r2SCAN gives α-quartz silica in P3221, #154 a largest eigenvalue of κ_lat (r2SCAN, phonon BTE, T = 300 K) of 8.40 W/m-K.
r2SCAN predicts that silver antimonate in F-43m, #216 (temperature: 300) has a largest eigenvalue of κ_lat (r2SCAN, phonon BTE, T = 300 K) of 1.57 W/m-K, an average lattice thermal conductivity κL at 300 K without isotope scattering (Boltzmann transport equation, r2SCAN) of 1.59 W/m-K, a fractional four-phonon contribution to the inverse lifetime of heat-carrying phonons at 300 K from Boltzmann transport theory at the r2SCAN level of 21.0 %, a phonon mean free path at 50% cumulative lattice thermal conductivity at 300 K (BTE, r2SCAN) of 1.4 nm, a lattice thermal conductivity κa at 300 K from r2SCAN BTE calculations of 1.57 W/m-K and a r2SCAN lattice thermal conductivity κL in the b direction at 300 K from the phonon Boltzmann equation of 1.57 W/m-K.
r2SCAN gives Ba4ZrO6 in R-3c, #167 a largest eigenvalue of κ_lat (r2SCAN, phonon BTE, T = 300 K) of 2.67 W/m-K.
r2SCAN gives LiZnBO3 in Cc, #9 a largest eigenvalue of κ_lat (r2SCAN, phonon BTE, T = 300 K) of 6.10 W/m-K.